{"formula": "Bi2Te3-type indium sesquitelluride", "xc": "r2SCAN+rVV10", "remark": "metallic, and in good metals electrons carry most of the heat", "ratio of bulk modulus to shear modulus": 2.08, "vl [km/s]": 2.94, "S-wave velocity VS [km/s]": 1.59, "mean acoustic wave velocity [km/s]": 1.78, "θ_Debye [K]": 169, "glass limit of κ_lat [W/(m·K)]": 0.35, "observed": "In2Te3 (F-43m): longitudinal speed of sound = 2.56 km/s; In2Te3 (α, F-43m): Debye temperature = 159 K (polycrystal, from elastic constants, sound velocities)"}
{"formula": "tetragonal lanthanum palladium aluminum germanide (LaPdAl2Ge)", "sg": "I4mm, tetragonal", "xc": "r2SCAN", "remark": "metallic, and in good metals electrons carry most of the heat", "ratio of bulk modulus to shear modulus": 1.77, "vl [km/s]": 5.19, "S-wave velocity VS [km/s]": 2.95, "mean acoustic wave velocity [km/s]": 3.28, "θ_Debye [K]": 359, "glass limit of κ_lat [W/(m·K)]": 0.84}
{"formula": "orthorhombic intermetallic La6Ag5", "sg": "Immm, orthorhombic", "xc": "r2SCAN", "remark": "metallic, and in good metals electrons carry most of the heat", "ratio of bulk modulus to shear modulus": 3.41, "vl [km/s]": 2.73, "S-wave velocity VS [km/s]": 1.25, "mean acoustic wave velocity [km/s]": 1.41, "θ_Debye [K]": 136, "glass limit of κ_lat [W/(m·K)]": 0.31}
{"formula": "rhombohedral intermetallic La3Ir7Pd2", "sg": "R-3m, rhombohedral", "xc": "r2SCAN", "remark": "metallic, and in good metals electrons carry most of the heat", "ratio of bulk modulus to shear modulus": 3.35, "vl [km/s]": 4.27, "S-wave velocity VS [km/s]": 1.97, "mean acoustic wave velocity [km/s]": 2.22, "θ_Debye [K]": 250, "glass limit of κ_lat [W/(m·K)]": 0.65}
{"formula": "monoclinic C4H10CdCl4F6N2", "sg": "C2/c, monoclinic", "xc": "r2SCAN+rVV10", "ratio of bulk modulus to shear modulus": 2.24, "vl [km/s]": 3.36, "S-wave velocity VS [km/s]": 1.77, "mean acoustic wave velocity [km/s]": 1.98, "θ_Debye [K]": 259, "glass limit of κ_lat [W/(m·K)]": 0.74}
{"formula": "Ca2Pt4Zn3", "sg": "Cmce", "xc": "r2SCAN", "remark": "metallic, and in good metals electrons carry most of the heat", "ratio of bulk modulus to shear modulus": 2.96, "vl [km/s]": 3.98, "S-wave velocity VS [km/s]": 1.92, "mean acoustic wave velocity [km/s]": 2.16, "θ_Debye [K]": 247, "glass limit of κ_lat [W/(m·K)]": 0.64}
{"formula": "Zr5Sb3O", "sg": "P63/mcm", "xc": "r2SCAN", "remark": "metallic, and in good metals electrons carry most of the heat", "ratio of bulk modulus to shear modulus": 2.36, "vl [km/s]": 5.13, "S-wave velocity VS [km/s]": 2.67, "mean acoustic wave velocity [km/s]": 2.98, "θ_Debye [K]": 329, "glass limit of κ_lat [W/(m·K)]": 0.80}
{"formula": "cubic Mg4B6O13", "sg": "I-43m, cubic", "xc": "r2SCAN", "ratio of bulk modulus to shear modulus": 1.97, "vl [km/s]": 10.2, "S-wave velocity VS [km/s]": 5.62, "mean acoustic wave velocity [km/s]": 6.26, "θ_Debye [K]": 893, "glass limit of κ_lat [W/(m·K)]": 2.7}